Simulation summary

La3Ir2Ga3 (space group Cmcm) by r2SCAN meta-GGA → Bader partial charge averaged over La sites 1.38 e, Bader partial charge averaged over Ir sites -1.64 e, Bader partial charge averaged over Ga sites -0.29 e
Sr3CoON2 (space group P4/mmm), 600 K by r2SCAN meta-GGA → frequency at which the normalised accumulated lattice thermal conductivity reaches 50% 72 1/cm, frequency at which the normalised accumulated lattice thermal conductivity reaches 90% 165 1/cm